First-principles data

crystal & space group & theory & remark & result \\
\hline
indium copper bismuth antimonide (In$_2$Cu$_2$BiSb) & P$\bar{4}$m2 & DFT (PBEsol) & - & cell volume (6 atoms) 134.1 Å³ \\
NaInZrF6 & P312 & LDA+U & doubtful: it relaxed to a cell whose proportions differ from the given one's by over 8% & volume of the unit cell (Z = 1) 149.0 Å³ \\
LiYZn2Ge2 & P-3m1 & r2SCAN meta-GGA & - & unit-cell volume (6 atoms) 105.6 Å³; volume per atom 17.60 Å³ \\
In5As3Se3 & Pmm2 & r²SCAN+rVV10 & - & unit cell volume (Z = 1) 319.8 Å³ \\
CaHAs & Pnma & r2SCAN meta-GGA & - & unit-cell volume 229.2 Å³; number of formula units Z 4 \\
intermetallic Mg$_2$Ti$_3$NbSn$_2$ & Pmm2 & r2SCAN meta-GGA & - & conventional cell volume (8 atoms) 151.3 Å³ \\
zirconium cobalt arsenide (ZrCoAs) & R3m & r2SCAN meta-GGA & - & volume of the unit cell (hexagonal axes, 27 atoms) 428.2 Å³ \\
ScIrPdGa & F-43m & r2SCAN meta-GGA & - & unit cell volume (16 atoms) 247.7 Å³ \\
cesium silver mercury sulfide (CsAgHgS$_2$) & I$\bar{4}$m2 & r2SCAN meta-GGA & - & unit cell volume (Z = 2) 269.5 Å³ \\
strontium ruthenium zinc oxide (Sr$_2$RuZnO$_6$) & I4/m & r2SCAN meta-GGA & - & unit cell volume 244.3 Å³; number of formula units Z 2; volume per atom 12.21 Å³ \\
intermetallic Fe$_3$Ga$_2$Sn & P$\bar{6}$m2 & r2SCAN meta-GGA & - & cell volume V 95.88 Å³; number of formula units Z 1 \\
Mo2Pd10Cu3Ag & Amm2 & r2SCAN meta-GGA & - & volume of the unit cell (Z = 2) 462.0 Å³ \\
HfPtSi & F-43m & r2SCAN meta-GGA & - & volume of the unit cell (Z = 4) 223.8 Å³ \\
intermetallic Mn$_2$Fe$_2$Co$_3$ & I4/mmm & DFT (PBEsol) & - & unit cell volume (Z = 2) 150.7 Å³ \\
Cu$_3$Te$_2$Se & Cmcm & r²SCAN+rVV10 & - & conventional cell volume 557.5 Å³; number of atoms in the cell 24 \\
chalcopyrite AGSe & - & r²SCAN+rVV10 & - & volume of the conventional unit cell (16 atoms) 391.5 Å³ \\
CsCl-type cadmium oxide & - & DFT (PBEsol) & - & unit cell volume 24.16 Å³; number of formula units Z 1 \\
Sr$_3$BrCl$_5$ & P3m1 & HSE06 hybrid DFT & - & unit cell volume 266.6 Å³; number of formula units Z 1 \\
KCN$_5$O$_2$ & Cc & HSE06 hybrid DFT & - & volume of the unit cell (Z = 4) 528.7 Å³ \\
intermetallic TiRuRhIn & F$\bar{4}$3m & r²SCAN-L & - & unit-cell volume (Z = 4) 249.7 Å³ \\
calcium lead tin telluride (CaPbSn$_2$Te$_4$) & Cmmm & r2SCAN meta-GGA & - & unit cell volume 532.2 Å³; number of formula units Z 2 \\
bixbyite yttria & - & revPBE & - & unit cell volume (80 atoms) 1232 Å³ \\
titanium vanadium oxide (TiVO$_3$) & R$\bar{3}$ & HSE06 hybrid DFT & - & unit cell volume (hexagonal axes, Z = 6) 312.0 Å³ \\
gallium aluminum selenide (GaAlSe$_3$) & Cmc2$_1$ & BEEF-vdW & doubtful: it relaxed to a cell whose proportions differ from the given one's by over 8% & cell volume V 523.4 Å³; number of formula units Z 4 \\
Ti$_3$C$_2$Si MAX phase & - & HISS & - & unit cell volume 140.1 Å³; number of atoms in the cell 12 \\
Sn$_2$Si$_9$Ge & Fmm2 & PET-MAD-S 1.6 (machine-learned potential) & - & unit cell volume 1141 Å³; number of formula units Z 4; volume per atom 23.78 Å³ \\
ZrS$_2$ (zirconium disulfide) & P$\bar{3}$m1 & PBE+D3(BJ) & - & unit cell volume (3 atoms) 65.00 Å³; volume per atom 21.67 Å³ \\
CdHg$_3$S$_3$Te & R3m & r²SCAN+SOC & - & unit-cell volume (hexagonal axes) 668.6 Å³; number of formula units Z 3 \\
KAl3(SO4)2(OH)6 & R-3m & r²SCAN, at 300 K with vibrations & - & volume of the unit cell (hexagonal axes) 744.9 Å³; number of atoms in the cell 78 \\
Ca$_3$BiBrCl$_2$ & P4/mmm & rVV10 & - & unit cell volume 222.0 Å³; number of formula units Z 1 \\
SrZrF$_6$ (strontium hexafluorozirconate) & Pmn2$_1$ & r2SCAN meta-GGA & - & conventional cell volume (Z = 2) 207.7 Å³; volume per atom 12.98 Å³ \\
intermetallic IrRhAl$_2$ & Fm$\bar{3}$m & r2SCAN meta-GGA & - & cell volume V 213.0 Å³; number of formula units Z 4; volume per atom 13.31 Å³ \\